DFT results

| crystal | symmetry | case | method | magnetic moment [Bohr magnetons per atom] |
|---|---|---|---|---|
| YV3O9 | C2/c | - | r²SCAN | 0.00 |
| Mg2Mn2S3Se | Cm | +2% uniaxial strain along [001] | r²SCAN | 0.00 |
| Sr3Al2SnO9 | P-3m1 | - | r²SCAN | 0.13 |
| Cu2RhTiO6 | R-3m | - | r²SCAN | 0.00 |